Computed values

r²SCAN with HSE06 band edges run on CaMg(AsO4)F (No. 15), Ca vacancy defect (Vac_Ca) finished: PL band width W(300 K) for electron capture by the -1 state = 0.81 eV
r²SCAN+rVV10 run on LaPd3(100)/SnSe(010) [Cmcm] finished: closest atomic contact across the interface = 2.67 Å, potential step due to the interface dipole = 1.01 eV
HSE06 + SOC run on Cs2P3 (No. 69) finished: thermopower of the undoped material at 900 K assuming DOS-proportional scattering = 187 μV K⁻¹
DFT-r2SCAN run on Ba2Au2SnAs (No. 187) finished: zz component of the Ba electric-field-gradient tensor in its principal axis system = -3.74 ×10²¹ V/m², asymmetry parameter η of the Ba EFG tensor = 0.00, absolute value of the nuclear quadrupole coupling constant of barium = 21.3 MHz, highest-frequency Ba NQR line = 10.7 MHz, zz component of the Sn electric-field-gradient tensor in its principal axis system = -9.45 ×10²¹ V/m², asymmetry parameter η of the Sn EFG tensor = 0.00